| Compound | Space group | Case | Method | Result |
|---|---|---|---|---|
| KIO3 | R3c | - | r2SCAN | αe 3.89; electron polaron binding energy Ep 117 meV; e⁻ polaron eff. mass 1.7 m0; Frohlich coupling strength for holes 4.97; E_bind of the hole polaron 152 meV; polaronic hole mass 4.1 m0 |
| Si(111) contacted by V3Si, with segregated S | - | - | r2SCAN | γ_int 0.32 J m-2 |
| cubic Ba2Sr6Pt | Fm-3m, cubic | - | r2SCAN | plasma frequency 1.78 eV; vF,rms 3.02 ×10⁵ m/s; figure of merit ρ0λ 52.0 ×10⁻¹⁶ Ω m²; spin polarisation of the current 0.0 % |
| Ba2MnO3 | P-3m1 | at 4 GPa | PBEsol+SOC | net magnetization 0.8 μB/atom |
| monoclinic Fr2RaNb2O7 | C2/m, monoclinic | - | r2SCAN | energy spacing of the two uppermost valence bands 0.00 eV |
| C12H30I4N2 | C2/m | - | HSE06 | theoretical VBM–CBM gap 2.8 eV |
| Cs2RbV3F12 | P-1 | - | r2SCAN+U | phonon free energy at 50 K 46 meV atom⁻¹; phonon free energy at 100 K 42 meV atom⁻¹; phonon free energy at 200 K 26 meV atom⁻¹; phonon free energy at 298 K 0.0 meV atom⁻¹; phonon free energy at 600 K -119 meV atom⁻¹; phonon free energy at 1000 K -335 meV atom⁻¹ |
| tetragonal Ba4Bi2O | I4mm, tetragonal | - | HSE06+SOC | Seebeck coefficient S of the undoped material at 300 K 101 uV/K; Seebeck coefficient S of the undoped material at 600 K 63 uV/K; Seebeck coefficient S of the undoped material at 900 K 41 uV/K |